First-principles data

At the r²SCAN level, Ca₂CdIrO₆ (calcium cadmium iridium oxide) (space group R-3) shows an electron effective mass of 2.60 m₀.